First-principles data

When ordered MnS0.25Se0.25Te0.5 (R3m) (fixed Zn4SSeTe2 cell) is calculated with r2SCAN, the density of states within about 0.2 eV of the Fermi energy is 0.254 states/eV per atom, the spin polarisation near the Fermi level is -62.24 % and the maximum spin magnetic moment on a single atom is 4.481 μ_B. We ran PBEsol+DMFT at 600 K, paramagnetic on As2CoO6 (P-31m) and found that its maximum root-mean-square z component of the instantaneous local moment in DMFT is 2.91 μ_B, its largest long-time local moment (z component, paramagnetic DMFT) is 2.89 μ_B and its paramagnetic DFT+DMFT gap is 2.8 eV. We ran r2SCAN+U on CrO4V (Cc) and found that its calculated direct gap Eg^dir is 1.10 eV. When ordered W0.75Mo0.25Se2 (P-6m2) is calculated with rVV10 (remark: without LO-TO splitting), the maximum zone-center phonon frequency (no LO-TO splitting) is 330 cm-1.